{"formula": "Ag4 B1 C1", "sg": "P4/mmm, No. 123", "xc": "r²SCAN", "remark": "doubtful: the cell and its end members may not have kept one structure", "formation energy referenced to the Fm-3m phases of Ag2B and Ag2C [meV per atom]": -3.808}